DFT results

Ti3FeAs2 in P-4m2, no. 115 by DFT (r2SCAN) → partial DOS of Ti 3d states at E_F per eV and Ti atom 1.11, partial DOS of Fe 3d states at E_F per eV and Fe atom 0.43, partial DOS of As 4s states at E_F per eV and As atom 0.010, partial DOS of As 4p states at E_F per eV and As atom 0.091
MgPdIn4 in I4/mcm, no. 140 by DFT (r2SCAN) → partial DOS of Pd 4d states at E_F per eV and Pd atom 0.15, partial DOS of In 5s states at E_F per eV and In atom 0.11, partial DOS of In 5p states at E_F per eV and In atom 0.40